## Cs2HgS8Sn3 [P212121]
PBE0 results
calculated least direct gap: 3.62 eV
measured: band gap = 2.72 eV (orthorhombic)

## cubic nickel disulfide, structure from r2SCAN relaxation
GLLB-SC results
calculated least direct gap: 1.07 eV

## Nb2O8Pu [C2/m]
HSE results
calculated least direct gap: 3.23 eV

## CaTiMo(PO4)3 [R3c]
HSE results
calculated least direct gap: 1.47 eV